DFT results

Within r²SCAN, the (112̄0) surface plane of Li₇Mg₆ (No. 166) (remark: on (11−20), next to Li) is found to have a ΔE‡_diss(H₂*, r²SCAN) of 0.22 eV, a dissociative adsorption barrier of gas-phase H₂ (r2SCAN) of 0.151 eV and a r2SCAN TS energy for H₂ dissociation relative to the gas-phase molecule and clean surface of 0.15 eV.